Simulation summary

Fe₄O₅F₃ (P1̄, no. 2); r²SCAN+U; minimum Fe–O interatomic distance 1.85 Å; minimum Fe–F interatomic distance 1.99 Å
Cs₂RbHgF₅ (Immm, no. 71); DFT (r2SCAN); minimum Hg–F interatomic distance 2.26 Å; minimum Cs–F interatomic distance 2.90 Å; minimum Rb–F interatomic distance 3.25 Å